| Compound | Symmetry | System | Method | Result |
|---|---|---|---|---|
| CaMg2H6 | #123 | - | an independent-particle absorption spectrum (r2SCAN+rVV10, shifted to HSE06's gap) | theoretical height of the onset of absorption above the band gap 0.09 eV; birefringence at 589 nm 0.066; refractive index at 589 nm 1.90 |
| vertical PbI2/InSe heterostructure of monolayers | - | - | r2SCAN+rVV10 | binding energy 9.50 meV/Å²; spacing 3.63 Å; interface dipole -0.0603 eV |
| MnCo8 | I4/mmm | - | DFT (r2SCAN) | elastic constant (C11) 340 GPa; elastic constant (C12) 81.0 GPa; elastic constant (C13) 169 GPa; elastic constant (C33) 236 GPa; elastic constant (C44) 139 GPa; elastic constant (C66) 37.5 GPa |
| Zr2CuZn6 | #164 | (10-10) surface plane, slab thickness = 9.3 Å | HSEsol+SOC | work function 3.87 eV |